Simulation summary

SrIrGe3 (I4mm)
functional: MACE-MPA-0 (machine-learned potential)
volume of the conventional unit cell: 207.3 Å³
number of formula units Z: 2

MnPdGe (P-62m)
functional: DFT-PBEsol
volume of the unit cell (Z = 3): 128.2 Å³

SrMg2CrN4 (Pmn2_1)
functional: DFT-PBEsol
unit-cell volume (16 atoms): 216.8 Å³

Zr (zirconium) (Fm-3m)
functional: optB88-vdW
cell volume V (4 atoms): 91.67 Å³

CoNi2 (I4/mmm)
functional: DFT-r2SCAN
unit cell volume: 63.36 Å³
number of formula units Z: 2
volume per atom: 10.56 Å³

Mg4AlGa3Te4Se6 (Cm)
functional: BEEF-vdW
unit-cell volume: 991.3 Å³
number of formula units Z: 2

MgPoF6 (R-3)
functional: DFT-PBEsol
cell volume V (hexagonal axes, 24 atoms): 382.8 Å³

Al2Tl2TeSe3 (P3m1)
functional: DFT-HSE06
cell volume V (8 atoms): 201.9 Å³

Hg3CdSeTe3 (Pmm2)
functional: DFT-PBEsol
volume of the unit cell: 263.6 Å³
number of atoms in the cell: 8

Ti3GeO8 (P3m1)
functional: DFT-PBEsol
cell volume V: 280.8 Å³
number of formula units Z: 1
volume per atom: 23.40 Å³

KAg2PTe4 (I-42m)
functional: r2SCAN+D4
cell volume V (16 atoms): 507.2 Å³

beta′-AgZn
functional: MS2
conventional cell volume: 30.25 Å³
number of formula units Z: 1